DFT results

compound; space group; case; method; remark; result
monoclinic C14H11Br2N; P2_1; -; r²SCAN+rVV10 shifted to the HSE06 gap; -; "direct absorption edge (α = 1 μm⁻¹) 3.55 eV; calculated onset energy in excess of the band gap E_g 0.02 eV; direct absorption edge (α = 10 μm⁻¹) 3.66 eV; direct absorption coefficient at 589 nm 0.00 per μm; photovoltaic efficiency limit of a 0.5 μm film from direct optical transitions 1.0 %"
tetragonal titanium niobium arsenide (Ti2NbAs2); P4/mbm; -; r²SCAN; -; "Bader partial charge averaged over Ti sites 1.25 e; Bader partial charge averaged over Nb sites 0.47 e; Bader partial charge averaged over As sites -1.49 e"
Mn3FeSi4; R3; double counting: fixed, bands: r2scan, kelvin: 600, wavelength: 5000; r²SCAN+DMFT at 600 K with a fixed double counting; -; "PM-phase bandgap E_g in the DMFT calculation of optical spectra 0.0 eV; DMFT reflectance at 5000 nm 77 %; DMFT-calculated linear absorption coefficient for 5000 nm light 19.1 per μm; conductivity spectral weight from 0 to 0.5 eV in DMFT, normalised to its band-theory value 89 %; flat-surface solar absorptivity calculated by DMFT 53 %; daylight transmittance of a 10 nm film of the metal from dynamical mean-field theory 30 %"
trigonal Cu3PtNi2 intermetallic; P3m1; -; HSE06; -; "D(E) averaged from about 0.2 eV below to about 0.2 eV above E_F 0.253 states/eV per atom; spin polarization near E_F -6.73 %; maximum local spin moment 1.111 Bohr magnetons"
tetragonal vanadium molybdenum manganese boride (VMo2Mn5B2); P4/mbm; -; r²SCAN; -; "Mn–B nearest-neighbor distance 2.13 angstrom; V–Mn nearest-neighbor distance 2.47 angstrom; Mo–B nearest-neighbor distance 2.48 angstrom"
triclinic SrZnCo(PO4)2; P-1; -; r²SCAN+U; -; "hole effective mass m_h* at 7° from [010] 27 m_0; m_h at 14° to [100] 44 m_0"
orthorhombic Cu2GeSSe2; Cmc2_1; -; r²SCAN; -; volume per atom 20 Å3/atom
rhombohedral Al2NP; R3m; -; vdW-DF2; -; "elastic stiffness constant C44 57.73 GPa; Hill-averaged Poisson ratio 0.241; hardness (Vickers, empirical estimate) 9.523 GPa; polycrystalline longitudinal elastic wave velocity v_l 8.463 km/s; transverse elastic wave velocity in the polycrystal 4.943 km/s; Debye temperature from elastic constants 648.9 K"
Sr2BiIrO6; P21/c; -; r²SCAN; -; "Sr 4d projected DOS at the Fermi level (states/eV per Sr atom) 0.030; Bi 6s projected DOS at the Fermi level (states/eV per Bi atom) 0.035; Bi 6p projected DOS at the Fermi level (states/eV per Bi atom) 0.056; Ir 5d projected DOS at the Fermi level (states/eV per Ir atom) 1.32; O 2p projected DOS at the Fermi level (states/eV per O atom) 0.17"
tetragonal barium chromium arsenide (Ba4CrAs4); P4_2/nmc; -; r²SCAN+rVV10; -; magnetic moment per atom 0.0 μB per atom
Ta2W4Ti; R-3m; -; r²SCAN; without LO-TO splitting; highest-frequency Γ mode without LO–TO splitting 275 cm⁻¹
TaAu4; I4/mmm; -; MS0; doubtful: it includes the strain energy of another functional's geometry; formation enthalpy -0.1 eV atom⁻¹
a-(SiO2)0.947(Y2O3)0.053; -; -; r²SCAN; a learned potential made the glass; E_form -2.977 eV atom⁻¹
paratellurite (tellurium dioxide); -; (001) plane strained biaxially by +1%; HSE06; -; electron band mass 0.92 m_0
zirconium carbosulfide MAX phase; -; -; r²SCAN; -; "Zr 4d projected DOS at the Fermi level (states/eV per Zr atom) 0.31; C 2p projected DOS at the Fermi level (states/eV per C atom) 0.030; S 3p projected DOS at the Fermi level (states/eV per S atom) 0.031"
monoclinic calcium nitride (Ca7N10); C2/m; -; HSE06; -; calculated band gap 0.8 eV